{"compound": "MoTe2 (molybdenum(IV) telluride)", "space_group": "R3m, No. 160", "method": "r2SCAN+rVV10", "layer thickness d (between outermost atomic centres) [Å]": 3.59, "relaxation strain of the exfoliated layer [%]": -0.2, "centre-to-centre layer separation in the crystal [Å]": 7.11, "distance of closest approach between atoms of different layers [Å]": 4.08}